PuV$_4$N$_4$ (space group I4/m, tetragonal) by DFT (r2SCAN) => energy above the ground-state hull 10 meV per atom, energy of cohesion 5.87 eV/atom, total DOS at the Fermi energy 0.55 per eV per atom, band value of the electronic specific heat coefficient 11.61 mJ/(mol K²), density 8.67 g cm⁻³, formation energy per atom including spin-orbit coupling -1.303 eV/atom